Calculated properties

Calculations on V4Ru4Rh5 (I4/m) with r²SCAN yield a V 3d PDOS at EF (states/eV/V atom) of 0.88, a Ru 4d PDOS at EF (states/eV/Ru atom) of 0.91 and a Rh 4d PDOS at EF (states/eV/Rh atom) of 0.48. Calculations on TiC(100)/BaCeO3(010) with r²SCAN+rVV10 yield a d_min (film–substrate) of 2.02 angstrom and an interface dipole potential of 2.35 eV.